According to r²SCAN+rVV10, Cs2LiAmAt6 in Fm-3m has a η_Q(At) of 0.14.

At the DFT (r2SCAN) level, Ba3Sr in Cmcm shows a η_Q(Sr) of 0.56.

According to DFT (r2SCAN), Zr6CN2 in P-31m has a η_Q(N) of 0.00, a magnitude of the N quadrupole coupling constant of 0.067 MHz and a frequency of the uppermost N NQR line of 0.051 MHz.

At the DFT (r2SCAN) level, intermetallic BaCa2Cu in P4/mmm shows a η_Q(Cu) of 0.00.

At the DFT (r2SCAN) level, intermetallic TaIrZn in P-62m shows a η_Q(Ta) of 0.94, a magnitude of the Ta quadrupole coupling constant of 638 MHz, a frequency of the uppermost Ta NQR line of 124 MHz, a Zn-site V_zz of 3.32 ×10²¹ V/m² and a η_Q(Zn) of 0.58.

According to DFT (r2SCAN), Fe2Pt9Ga in P4/mmm has a η_Q(Fe) of 1, a Ga-site V_zz of 0.33 ×10²¹ V/m², a η_Q(Ga) of 0.81, a magnitude of the Ga quadrupole coupling constant of 1.36 MHz and a frequency of the uppermost Ga NQR line of 0.749 MHz.

At the DFT (r2SCAN) level, intermetallic HfRh2Ir in P4/mmm shows a η_Q(Hf) of 0.00, a Rh-site V_zz of -3.33 ×10²¹ V/m² and a η_Q(Rh) of 0.22.

At the DFT (r2SCAN) level, intermetallic HfRhIrGa in I-4m2 shows a η_Q(Hf) of 0.00, a Rh-site V_zz of 2.89 ×10²¹ V/m² and a η_Q(Rh) of 0.00.

According to DFT (r2SCAN), the lanthanum platinum silicide LaPt3Si in P4mm has a η_Q(La) of 0.00, a Si-site V_zz of -1.58 ×10²¹ V/m² and a η_Q(Si) of 0.00.

According to DFT (r2SCAN), MnAu3Zn in P21/m has a η_Q(Mn) of 0.98, a magnitude of the Mn quadrupole coupling constant of 3.36 MHz, a frequency of the uppermost Mn NQR line of 0.890 MHz, a Zn-site V_zz of 0.75 ×10²¹ V/m² and a η_Q(Zn) of 0.04.

According to DFT (r2SCAN), intermetallic Ag2Au3Sn2 in P-1 has a η_Q(Ag) of 0.97, a Sn-site V_zz of 17.5 ×10²¹ V/m² and a η_Q(Sn) of 0.22.

At the DFT (r2SCAN) level, GdPdAuSi2 in I-4m2 shows a η_Q(Gd) of 0.04 and a η_Q(Pd) of 0.01.

At the r²SCAN+rVV10 level, the barium gold nitride Ba8AuN2 in C2/c shows a η_Q(N) of 0.86.

According to DFT (r2SCAN), the potassium magnesium zinc fluoride K2MgZn3F12 in R-3m has a η_Q(Zn) of 0.56, a magnitude of the Zn quadrupole coupling constant of 2.93 MHz and a frequency of the uppermost Zn NQR line of 0.834 MHz.

At the r²SCAN+U level, the magnesium chromium vanadium oxide Mg6CrVO8 in P4/mmm shows a η_Q(V) of 0.00.

According to DFT (r2SCAN), the calcium copper titanium oxide CaCu3Ti4O12 in Im-3 has a η_Q(Ti) of 0.00, a magnitude of the Ti quadrupole coupling constant of 4.27 MHz, a frequency of the uppermost Ti NQR line of 0.916 MHz, an O-site V_zz of 3.42 ×10²¹ V/m², a η_Q(O) of 0.93 and a magnitude of the O quadrupole coupling constant of 2.11 MHz.

According to DFT (r2SCAN), ScHf2Rh4Zn in R-3m has a η_Q(Zn) of 0.00, a magnitude of the Zn quadrupole coupling constant of 0.123 MHz and a frequency of the uppermost Zn NQR line of 0.037 MHz.

At the DFT (r2SCAN) level, intermetallic NiRuIrPt in P4mm shows a η_Q(Ni) of 0.00, a magnitude of the Ni quadrupole coupling constant of 3.80 MHz, a frequency of the uppermost Ni NQR line of 1.90 MHz, a Ru-site V_zz of -1.20 ×10²¹ V/m² and a η_Q(Ru) of 0.00.

According to DFT (r2SCAN), the potassium lead mercury oxide K2PbHgO4 in P2/m has a η_Q(Pb) of 0.98.

According to r²SCAN+rVV10, HgC4N2H4Cl2 in C2/m has a η_Q(C) of 0.66, a N-site V_zz of -7.61 ×10²¹ V/m², a η_Q(N) of 0.51, a magnitude of the N quadrupole coupling constant of 3.76 MHz and a frequency of the uppermost N NQR line of 3.30 MHz.

At the DFT (r2SCAN) level, the titanium chromium manganese boride Ti2CrMn5B2 in P4/mbm shows a η_Q(B) of 0.36, a magnitude of the B quadrupole coupling constant of 0.306 MHz and a frequency of the uppermost B NQR line of 0.156 MHz.

At the DFT (r2SCAN) level, Hf2CoIr in P4/mmm shows a η_Q(Hf) of 0.00, a Co-site V_zz of 1.53 ×10²¹ V/m² and a η_Q(Co) of 0.00.

According to r²SCAN+rVV10, the cesium lithium technetium iodide CsLiTcI6 in P312 has a η_Q(Tc) of 0.51, a magnitude of the Tc quadrupole coupling constant of 0.339 MHz, a frequency of the uppermost Tc NQR line of 0.055 MHz, an I-site V_zz of 49.9 ×10²¹ V/m², a η_Q(I) of 0.12 and a magnitude of the I quadrupole coupling constant of 830 MHz.

At the DFT (r2SCAN) level, intermetallic NbCrPt2 in P4/mmm shows a η_Q(Nb) of 0.00, a Cr-site V_zz of 0.97 ×10²¹ V/m² and a η_Q(Cr) of 0.00.

At the DFT (r2SCAN) level, CoPtGa2 in P4/mmm shows a η_Q(Co) of 0.00, a Ga-site V_zz of 0.40 ×10²¹ V/m² and a η_Q(Ga) of 0.00.

According to DFT (r2SCAN), Sr5Ag in C2/m has a η_Q(Ag) of 0.04.

According to DFT (r2SCAN), intermetallic Li2BaIn2Sn2 in R-3m has a η_Q(In) of 0.00, a magnitude of the In quadrupole coupling constant of 10.3 MHz, a frequency of the uppermost In NQR line of 1.72 MHz, a Sn-site V_zz of -11.2 ×10²¹ V/m² and a η_Q(Sn) of 0.00.